First-principles data

Crystal	Space group	System	Method	Remark	Result	expt.
C₁₅H₁₂N₆OPbS₂	P1̄, No. 2	-	r²SCAN+rVV10	-	effective mass of holes at an angle of 6° to [011̄] 5.0 mₑ; hole mass 6° off the bc-plane normal 30 mₑ	-
Mg₃Pd₆Cu	P2₁/m, No. 11	-	r²SCAN	-	4d-projected electron count per Pd site in the occupied bands 9.6; EF-referenced center of mass of the occupied Pd 4d partial DOS -2.76 eV; 3d-projected electron count per Cu site in the occupied bands 9.8; EF-referenced center of mass of the occupied Cu 3d partial DOS -2.11 eV	-
Cs₂B₁₂H₁₂	Fm3̄, No. 202	-	diffusion Monte Carlo on cohesion (with LDA's fixed nodes)	-	E_coh (DMC) 4.36 eV per atom	-
BaSiF₆	R3̄m, No. 166	uniaxial strain ∥ [0001]: +1%	HSE06+BSE	-	binding energy of the first direct exciton 1.633 eV; RI at 589 nm (incl. excitons) 1.515	-
Rh₂(SeO₃)₃	P6₃/m, No. 176	-	r²SCAN	-	electric field gradient (EFG) Vzz at rhodium nuclei 0.71 ×10²¹ V/m²; asymmetry parameter of the electric field gradient at Rh 0.00; electric field gradient (EFG) Vzz at selenium nuclei -35.8 ×10²¹ V/m²; asymmetry parameter of the electric field gradient at Se 0.07	-
3R-AgGaO₂	-	-	HSE06	-	electron density-of-states effective mass (HSE06) 0.38 mₑ; electron Fermi-surface complexity factor calculated with the HSE06 hybrid functional 1.1; me* (HSE06, lightest direction) 0.25 mₑ; HSE06 electron effective mass along the heaviest direction 0.49 mₑ; assured electron complexity factor (HSE06) 1.1; assured m*_DOS,e (HSE06) 0.38 mₑ	-
Sn₂AsS	R3̄m, No. 166	-	r²SCAN	-	small-sphere absorption in water over the 400–700 nm range 8.4 μm²/μm³; small-sphere absorption in water over the 700–1350 nm range 5.7 μm²/μm³	-
Pnma Ni2Si(101) on Pbcn Mo2C(010)	-	-	r²SCAN+rVV10	-	work per unit area to separate the interface into two free surfaces 4.44 J m-2; closest atomic contact across the interface 1.89 Å; ΔΦ (Ni₂Si relative to Mo₂C) 0.57 eV	-
Bi₂P₄O₁₃	C2/c, No. 15	-	r²SCAN	-	elastic constant C46 -5.0 GPa	-
Ti₆CSb	R3̄, No. 148	-	HSE06	-	wavenumber of the lowest-lying optical phonon at the Brillouin zone centre (negative if imaginary) 93.68 1/cm	-
Zr₂TiNi₂Pd₂As₄	Pm, No. 6	-	r²SCAN	-	formation energy -0.83 eV per atom	-
Nb₃Rh₃Pd₂	Immm, No. 71	-	r²SCAN	-	4d-projected electron count per Nb site in the occupied bands 4.1; EF-referenced center of mass of the occupied Nb 4d partial DOS -2.68 eV; 4d-projected electron count per Rh site in the occupied bands 8.2; EF-referenced center of mass of the occupied Rh 4d partial DOS -2.99 eV; 4d-projected electron count per Pd site in the occupied bands 9.2; EF-referenced center of mass of the occupied Pd 4d partial DOS -3.55 eV	-
ZnMoN2	P63/mmc	-	HSE06 with spin–orbit coupling	-	intrinsic carrier concentration ni at T = 600 K 6.9e+15 per cm³; intrinsic carrier concentration ni at T = 900 K 3e+17 per cm³	-
YTiNbIr2	I-4m2	-	PET-OMat-S (machine-learned potential)	-	bulk modulus B0 152 GPa	-
2H-MoTe₂	-	Mo-site Pm	r²SCAN+rVV10 with HSE06 band edges	further charges may be stable	N_unpaired (excluding 4f, q = 0) 1; N_unpaired (excluding 4f, q = -1) 2	-
TiGeO₄	I4̄m2, No. 119	-	HSE06	-	calculated smallest valence-to-conduction band gap at the same k-point 4.268 eV	-
Ca₂BiInO₆	P2₁/c, No. 14	T/K = 300	r²SCAN	-	lattice contribution to the thermal conductivity 2.8 W/(m K); isotopically pure lattice thermal conductivity 2.8 W/(m K); lattice thermal conductivity κL for 100 nm grains 2.1 W/(m K); lattice contribution to the thermal diffusivity 1.1 mm²/s; constant-volume volumetric heat capacity ρc_v 2.56 MJ/(m³ K); heat-capacity-weighted mean anharmonic linewidth relative to frequency (%) 4.4	-
SrCaZnAs₂	Cmc2₁, No. 36	T/K = 300	r²SCAN+rVV10	-	cubic anharmonic force as a percentage of the harmonic force at classical thermal displacements 18; 100 × τ_4ph⁻¹/τ_total⁻¹ for heat-carrying modes 7; percentage of lattice thermal conductivity from wave-like tunnelling 6	-
Ca₁₂Al₁₄O₃₃	I4̄, No. 82	based on the r2SCAN crystal structure	r²SCANh	-	calculated band gap 2.96 eV	Ca12Al14O33 (I-43d): band gap = 6.5 eV (undoped insulator, to cage conduction band)
GaAlO₃	Pna2₁, No. 33	Ga-site Mg, 4a position with (x, y, z) = (0.18, 0.84, 0.19)	HSE06	further charges may be stable	trap level Et − Ev (0/-) 1.03 eV; trap depth Ec − Et (0/-) 4.25 eV	-
ordered Sc₂In₀.₅Al₀.₅N	P6̄m2, No. 187	-	r²SCAN	-	plasma frequency ωp 4.08 eV; root-mean-square Fermi velocity 4.56 ×10⁵ m/s; ρ0 × λ 14.3 ×10⁻¹⁶ Ω m²; smallest intraband plasma frequency 1.22 eV; maximum Drude plasma frequency 4.92 eV; product of bulk resistivity and mean free path (ρ0λ) along the optimal axis 9.91 ×10⁻¹⁶ Ω m²	-
film of ZnTe(110) on SiC(110) (F4̄3m)	-	-	r²SCAN+rVV10	-	work per unit area to separate the interface into two free surfaces 1.29 J m-2; closest atomic contact across the interface 2.04 Å; interfacial dipole -0.367 eV	-
Sr₂AuAl₃	Fmmm, No. 69	-	r²SCAN	-	light transmittance τv of a 10 nm layer 60 %; width of the photon-energy range with hyperbolic dispersion 0.00 eV; mean imaginary dielectric constant ε₂ due to interband transitions at wavelengths of 800 to 2500 nm 36	-
Sr₂Ag₃Zn₄In	P4̄m2, No. 115	-	r²SCAN	-	volume per atom 22.2 Å³/atom	-
Hg₂CdO₂(SO₄)	P1̄, No. 2	-	r²SCAN	-	5d-projected electron count per Hg site in the occupied bands 9.7; occupied Hg 5d band centre relative to the VBM -5.31 eV; 4d-projected electron count per Cd site in the occupied bands 9.9; occupied Cd 4d band centre relative to the VBM -6.28 eV; 3p-projected electron count per S site in the occupied bands 1.2; occupied S 3p band centre relative to the VBM -6.38 eV	-
Hf4C2BiSe	P-6m2	-	r²SCAN	-	mean Bader effective charge QB of Hf 1.73 e; mean Bader effective charge QB of C -2.31 e; mean Bader effective charge QB of Bi -0.98 e; mean Bader effective charge QB of Se -1.32 e	-
Ca2MgPAs	Cmc21	+2.4% biaxial strain in the (010) plane	LDA	-	E(ε) − E(0) 8.285 meV/atom; direction-averaged in-plane stress σip (positive for tension) 2.362 GPa	-
IrZnB	P21/m	-	r²SCAN	-	formation energy -0.28 eV per atom	-
ZnGa2S4	P-42m	F on S's site	r²SCAN with HSE06 band edges	further charges may be stable	photoluminescence linewidth at 300 K for recombination of a valence-band hole with the defect in charge state -1 0.64 eV	-
ordered Ti₂Hg₀.₅Cd₀.₅N	P6̄m2, No. 187	-	r²SCAN	-	imaginary part of the dielectric constant due to interband transitions at 3 eV 15; imaginary part of the dielectric constant due to interband transitions at 5 eV 11	-
MgIn₂Se₄	R3̄m, No. 166	-	r²SCAN with spin–orbit coupling	The undoped crystal's own electrons and holes change the coefficient by 10 μV/K or more up to 10¹⁹ per cm³ at 900 K, and the second set's often at heavier doping and lower temperature too. Those values, of which some even have their sign reversed, hang on the gap, and on giving electrons and holes the same relaxation time. r2SCAN usually makes a gap too narrow. HSE06 gives these bands a gap of 1.17 eV	conductivity-to-relaxation-time ratio (undoped, a direction, 600 K) 0.0036 ×10¹⁸ per Ω m s; conductivity-to-relaxation-time ratio (undoped, a direction, 900 K) 0.077 ×10¹⁸ per Ω m s; intrinsic electrical conductivity in the c direction divided by the relaxation time at 600 K 0.0027 ×10¹⁸ per Ω m s; intrinsic electrical conductivity in the c direction divided by the relaxation time at 900 K 0.057 ×10¹⁸ per Ω m s	-
Ca2SnO4	Pbam	Ca vacancy	r²SCAN with HSE06 band edges	further charges may be stable	trap level Et − Ev (-/2-) 1.64 eV; trap depth Ec − Et (-/2-) 2.85 eV	-